| Compound | Symmetry | Theory | Density of electronic states at ε_F [per eV per atom] |
|---|---|---|---|
| tetragonal Tc3MoTi2 | P4/mmm | r2SCAN | 0.66 |